Calculated properties

| Compound | Symmetry | Method | Spin moment of Nb [μB] | Spin moment of Co [μB] |
|---|---|---|---|---|
| Co3Nb | P6_3mc | rev-vdW-DF2 | 0.20 | 1.36 |